Crystal  Space group  Method  Result
Ho<sub>6</sub>RhBi<sub>2</sub>  P-62m  r²SCAN+rVV10  ΔE<sub>f</sub> -0.8 eV per atom
NaTlMgBr<sub>4</sub>  P2<sub>1</sub>/m  r²SCAN+rVV10  6s-projected electron count per Tl site in the occupied bands 2.0; DOS-weighted average of E − E<sub>VBM</sub> over occupied Tl 6s states -3.23 eV; 6p-projected electron count per Tl site in the occupied bands 0.8; 4p-projected electron count per Br site in the occupied bands 5.6; DOS-weighted average of E − E<sub>VBM</sub> over occupied Br 4p states -1.37 eV